PdRuF6 in P-31c, trigonal by DFT-r2SCAN → electron mass (in the ab plane) 9.1 m_e, electron mass (along c) 5.6 m_e
TlCaTiCl6 in C2/c, monoclinic by r2SCAN+U+rVV10 → electron mass (at 6° from [101]) 4.0 m_e, electron mass (at 30° from [10−1]) 8.1 m_e, electron mass (along b) 11 m_e
KNi2Se3 in R-3m by DFT-r2SCAN → electron mass (in the ab plane) 0.30 m_e, electron mass (along c) 0.76 m_e
Tl2BeSnF6 in P1, triclinic by DFT-r2SCAN → electron mass (at 12° from a) 0.65 m_e, electron mass (at 19° from [01−1]) 1.2 m_e, electron mass (at 16° from [011]) 3.4 m_e
Rb2AgBrCl6 in I4/mmm, tetragonal by r2SCAN+rVV10 → electron mass (in the ab plane) 0.20 m_e, electron mass (along c) 6.5 m_e
K3MgCl5 in I4/mcm by r2SCAN+rVV10 → electron mass (in the ab plane) 0.44 m_e, electron mass (along c) 0.43 m_e
KHf2(PO4)3 in R-3c, rhombohedral by DFT-r2SCAN → electron mass (in the ab plane) 8.7 m_e, electron mass (along c) 2.5 m_e
tetragonal EuVO4 in I41/amd, tetragonal by DFT-r2SCAN → electron mass (in the ab plane) 46 m_e, electron mass (along c) 9.0 m_e
Ba4CaZr5O15 in Cmmm by DFT-r2SCAN → electron mass (along a) 0.56 m_e, electron mass (along b) 0.58 m_e, electron mass (along c) 0.60 m_e
SrCa2Sn3Te6 in C2/m, monoclinic by r2SCAN+rVV10 → electron mass (along b) 0.22 m_e, electron mass (at 24° from [101]) 0.23 m_e, electron mass (at 18° from [10−1]) 1.5 m_e
Rb3Sc2Cl9 in R-3c, rhombohedral by r2SCAN+rVV10 → electron mass (in the ab plane) 46 m_e, electron mass (along c) 4.0 m_e
CsRb2H3 in P-3m1, trigonal by r2SCAN+rVV10 → electron mass (in the ab plane) 0.46 m_e, electron mass (along c) 0.68 m_e
SrMnO2Cl in Cmcm, orthorhombic by r2SCAN+U → electron mass (along c) 0.89 m_e, electron mass (along a) 32 m_e
MgHgS2 in Pna21, orthorhombic by DFT-r2SCAN → electron mass (along c) 0.22 m_e, electron mass (along b) 0.23 m_e, electron mass (along a) 0.26 m_e
monoclinic Gd2Mo3O12 by DFT-r2SCAN → electron mass (at 14° from a) 1.8 m_e, electron mass (along b) 3.6 m_e, electron mass (at 14° from the normal to the ab plane) 6.8 m_e
Ag4IBr3 in I-42m by r2SCAN+rVV10 → electron mass (in the ab plane) 0.24 m_e, electron mass (along c) 0.23 m_e